DFT results

1. ZnNi2In in #123: SevenNet-0 (machine-learned potential) compression modulus 140 GPa
2. Sr2LaAgTe4 in #10: r²SCAN+rVV10 compression modulus 42 GPa
3. Cs3Tl2Br7 in #139: r²SCAN+rVV10 compression modulus 20 GPa
4. CdHgMg2SSe3 in Cm: PET-OMAD-S (machine-learned potential) compression modulus 50 GPa